[r2SCAN+rVV10] As₂Ba₂Ca (P2₁/c, #14): calculated band gap = 1.74 eV
[r2SCAN+rVV10] DyBr3 (C2/m): hole mass (at 2° from the normal to the ab plane) = 0.75 m_e, hole mass (at 2° from a) = 3.3 m_e, hole mass (along b) = 6.2 m_e
[r2SCAN] Ga₂NiPdSr (I4̄m2, #119): resistivity times mean free path along worst axis = 14.8 ×10⁻¹⁶ Ω m²
[r2SCAN+rVV10] AgIn4SbSe8 (R3m): electrons per atom (filled shells, Ag 4d) = 9.8, band centre from the Fermi level (filled shells, Ag 4d) = -3.60 eV, electrons per atom (filled shells, In 5s) = 1.0, band centre from the Fermi level (filled shells, In 5s) = -6.38 eV, electrons per atom (filled shells, In 5p) = 1.6, electrons per atom (filled shells, Sb 5s) = 1.9